Simulation summary

Q: What does derived from HSE06, and from the study of self-trapping (r²SCAN, with the carrier's self-interaction removed), with any spin-orbit correction give for trigonal SrSiTeO$_6$ (space group #149)?
A: The theoretical band gap, with any spin-orbit shift, less the depth of the self-trapped electron's level is 3.34 eV.

Task: estimate the derived from HSE06, and from the study of self-trapping (r²SCAN+rVV10, with the carrier's self-interaction removed), with any spin-orbit correction result for monoclinic Li$_5$SbO$_5$ (space group #12).
Answer: theoretical band gap, with any spin-orbit shift, less the depth of the self-trapped electron's level 3.61 eV